Calculated properties

formula & symmetry & case & theory & ΔM$_{tot}$ [Bohr magnetons] \\
\hline
HfGeTe$_{4}$ & Cmc2$_{1}$ & neutral v$_\text{Ge}$, Ge-rich & r2SCAN+rVV10 & 0.0 \\